First-principles data

Nb2PtGa (P4/mmm) by r²SCAN -> worst-axis resistivity scaling figure of merit ρ_0 × λ 11.6 ×10⁻¹⁶ Ω m²